{"formula": "TiIr5P", "sg": "No. 123", "xc": "PBEsol", "remark": "without LO-TO splitting", "highest-frequency Γ mode without LO–TO splitting [cm⁻¹]": 361}
{"formula": "indium titanate (In2TiO5)", "sg": "No. 63", "xc": "PET-OMat-S (machine-learned potential)", "remark": "without LO-TO splitting", "highest-frequency Γ mode without LO–TO splitting [cm⁻¹]": 763}
{"formula": "BaMnSbF", "sg": "No. 129", "xc": "r²SCAN+rVV10", "remark": "without LO-TO splitting", "highest-frequency Γ mode without LO–TO splitting [cm⁻¹]": 251}
{"formula": "MgPtPd2", "sg": "P4/mmm", "case": "-2% biaxial strain in the (001) plane", "xc": "optPBE-vdW", "remark": "without LO-TO splitting", "highest-frequency Γ mode without LO–TO splitting [cm⁻¹]": 261}
{"formula": "NbOCl2Br", "sg": "No. 12", "xc": "r²SCAN+D3(BJ)", "remark": "without LO-TO splitting", "highest-frequency Γ mode without LO–TO splitting [cm⁻¹]": 410}
{"formula": "Sc5In4Ga", "sg": "P4/mmm", "xc": "PET-OMAD-S (machine-learned potential)", "remark": "without LO-TO splitting", "highest-frequency Γ mode without LO–TO splitting [cm⁻¹]": 212}
{"formula": "Cu2GaAlSe4", "sg": "I-4", "xc": "r²SCAN", "remark": "without LO-TO splitting", "highest-frequency Γ mode without LO–TO splitting [cm⁻¹]": 348}
{"formula": "Bi3SbO7", "sg": "No. 2", "xc": "r²SCAN", "remark": "without LO-TO splitting", "highest-frequency Γ mode without LO–TO splitting [cm⁻¹]": 743}